| Compound | Space group | Theory | Result |
|---|---|---|---|
| PdNiSi4 | R-3m | PBE | volume of the unit cell (hexagonal axes) 269.8 Å³; number of atoms in the cell 18; volume per atom 14.99 Å³ |
| CuO | I4/m | SevenNet-l3i5 (machine-learned potential) | conventional cell volume 194.1 Å³; number of formula units Z 8 |
| Ag2Zn2AlGaS6 | P1 | PET-OMAD-S+D3(BJ) (machine-learned potential) | unit cell volume 236.3 Å³; number of formula units Z 1 |
| ZnPt5P | P4/mmm | r2SCAN | unit cell volume (7 atoms) 105.0 Å³ |
| AlNbO4 | P21212 | LDA | volume of the unit cell (Z = 2) 121.0 Å³; volume per atom 10.08 Å³ |
| SrCaBN2H | Pnma | r2SCAN | cell volume (Z = 4) 361.2 Å³ |
| Ho3SbO3 | C2/m | r2SCAN | cell volume (28 atoms) 506.2 Å³; volume per atom 18.08 Å³ |
| MnFe3Co2 | Cmmm | MEAM (force field) | unit cell volume 139.6 Å³; number of atoms in the cell 12 |
| Be7B2C3 | R3m | r2SCANh | volume of the unit cell (hexagonal axes) 241.6 Å³; number of atoms in the cell 36 |
| ordered Zn0.5Cd0.5Br2 | P2221 | PET-MAD-S 1.6 (machine-learned potential) | unit-cell volume (12 atoms) 394.1 Å³ |
| BaInAsO | Cmc21 | r2SCAN | unit-cell volume (16 atoms) 414.7 Å³ |
| ordered HgTe0.5S0.5 | P-4m2 | PBEsol | volume of the conventional unit cell 119.6 Å³; number of atoms in the cell 4 |